According to HSE06, the barium yttrium sulfide BaY2S4 in No. 62 has a theoretical direct gap Eg^dir of 2.65 eV and a bandgap calculated with spin–orbit coupling (SOC) of 2.64 eV. According to r2SCAN, the gadolinium ruthenium phosphide Gd5Ru19P12 in No. 189 (remark: metallic, and in good metals electrons carry most of the heat) has a K/μ of 2.32, a longitudinal sound velocity of 6.03 km s⁻¹, a transverse acoustic velocity of 3.15 km s⁻¹, a Debye sound velocity vD of 3.53 km s⁻¹, a Debye temperature (ΘD) of 427 K and an amorphous limit of the lattice thermal conductivity of 1.1 W/(m K). At the r2SCAN+rVV10 level, the francium copper titanium sulfide Fr2Cu2TiS4 in No. 132 shows an E_above_hull of 0.0 meV atom⁻¹, a crystal density of 5.54 g/cc and a SOC-corrected formation energy of -1.232 eV atom⁻¹. At the r2SCAN with HSE06 band edges level, F incorporated on the O sublattice (F(O)) in CaFe2O4-type CaCo2O4 (site 4c at 0.3 0.25 0.85, in the growth that favours it most) (remark: further charges may be stable) shows an E_form at the VBM (q = +1) of 0.04 eV and an E_form at the VBM (q = 0) of 1.96 eV. According to r2SCAN+rVV10, P6/mmm AlB2(10-11) on P4/nmm AgLaOS(102) (remark: this method failed a lab check: work of separation) has a work of separation per unit area of 1.43 J m⁻². According to HSE06, InSbF6 in No. 148 has a theoretical energy band gap of 3.93 eV. At the r2SCAN level, the barium copper scandium oxide Ba4Cu3ScO9 in No. 223 shows a Ba 5p orbital occupancy per atom of 5.9, a centroid of the occupied Ba 5p PDOS (EF = 0) of -11.23 eV, a Cu 3d orbital occupancy per atom of 9.2, a centroid of the occupied Cu 3d PDOS (EF = 0) of -3.07 eV, a Sc 3d orbital occupancy per atom of 1.3 and a centroid of the occupied Sc 3d PDOS (EF = 0) of -3.24 eV. According to r2SCAN, Zr2TiNiPd3As4 in No. 6 has a 4d-projected local density of states at the Fermi level per eV per zirconium atom of 0.24, a 3d-projected local density of states at the Fermi level per eV per titanium atom of 0.45, a 3d-projected local density of states at the Fermi level per eV per nickel atom of 0.21, a 4d-projected local density of states at the Fermi level per eV per palladium atom of 0.082, a 4s-projected local density of states at the Fermi level per eV per arsenic atom of 0.005 and a 4p-projected local density of states at the Fermi level per eV per arsenic atom of 0.077.